First-principles data

## monoclinic Ga₂Cu₄Y₃ in C2/m
r²SCAN results
minimum copper–gallium bond distance d_min: 2.47 angstrom
minimum yttrium–copper bond distance d_min: 2.88 angstrom

## BaCu2P4 in Fddd, neutral Ba vacancy, Ba-rich
r²SCAN results
unrelaxed defect formation energy: 3.99 eV
change in total magnetic moment: 0.0 Bohr magnetons

## orthorhombic Al₂Cu₃Pd in Fddd
r²SCAN results
reflectance at a wavelength of 450 nm: 51 %
reflectance at a wavelength of 550 nm: 49 %
reflectance at a wavelength of 633 nm: 68 %
reflectance at a wavelength of 650 nm: 70 %

## cubic RhSrGe in P2₁3
r²SCAN results
ratio of absorption cross-section to particle volume for a small sphere suspended in water at wavelengths of 400 to 700 nm: 23 μm²/μm³
ratio of absorption cross-section to particle volume for a small sphere suspended in water at wavelengths of 700 to 1350 nm: 7.3 μm²/μm³

## cubic RhRuHfMg in F-43m
HSE results
C44: 78.42 GPa
νH: 0.289
polycrystalline longitudinal elastic wave velocity vl: 5.156 km s⁻¹
vt (polycrystal): 2.808 km s⁻¹
ΘD (elastic): 371.9 K

## C10H20Br2GeS4 in P2/c
r2SCAN+rVV10 results
magnitude of CQ(Br): 242 MHz
maximum bromine nuclear quadrupole resonance (NQR) frequency: 121 MHz

## BaAg2SiSe4 in I222
r2SCAN + spin-orbit coupling results
remark: The undoped crystal's own electrons and holes change the coefficient by 10 μV/K or more up to 10¹⁸ per cm³ at 900 K, and the second set's often at heavier doping and lower temperature too. Those values hang on the gap, and on giving electrons and holes the same relaxation time. r2SCAN usually makes a gap too narrow. HSE06 gives these bands a gap of 1.23 eV
thermoelectric power of the undoped crystal parallel to the a axis at 600 K: -227 uV/K
thermoelectric power of the undoped crystal parallel to the a axis at 900 K: -150 uV/K
undoped b-axis Seebeck coefficient at 600 K: -104 uV/K
undoped b-axis Seebeck coefficient at 900 K: -56 uV/K
Seebeck coefficient along c at zero doping and T = 600 K: -122 uV/K
Seebeck coefficient along c at zero doping and T = 900 K: -93 uV/K

## schreibersite (triiron phosphide)
r²SCAN results
minimal coincident interface area with diamond(001) within 2% mismatch: 82 Å²
misfit strain for the best simple match to diamond(001): 18.7 %

## trigonal Ba₃P₂O₂Se₆ in P-3m1, (0001) in-plane biaxial strain of +1.5%, no out-of-plane cell relaxation
r2SCAN+SOC results
computed minimum direct band gap: 1.484 eV

## (001)-oriented orthorhombic InBa₃As₃ surface in Pnma
r²SCAN results
surface energy γ: 0.4 J/m²

## monoclinic Li₄Ni₃FeP₄O₁₆ in Pm
r2SCAN+U results
energy above hull (E_hull): 2 meV/atom
crystallographic density Dx: 3.81 g/cm³

## tetragonal GaAl₄NAs₄ in I-4
GFN1-xTB (tight binding) results
mean atomic volume: 19 Å³/atom